Compound; Space group; Theory; Remark; Result
CsKPF6; P3m1; PBEsol; doubtful; "unit-cell volume 162.0 Å³; number of formula units Z 1"
La2NiO4 (lanthanum nickel oxide); Fmmm; MACE-MPA-0 (machine-learned potential); -; "unit cell volume 380.2 Å³; number of formula units Z 4; volume per atom 13.58 Å³"
Ti2TaW3 intermetallic; P3m1; r²SCAN; -; "unit cell volume 98.38 Å³; number of atoms in the cell 6; volume per atom 16.40 Å³"
NbRu2Al intermetallic; P4/mmm; SevenNet-l3i5 (machine-learned potential); -; volume of the conventional unit cell (Z = 1) 59.10 Å³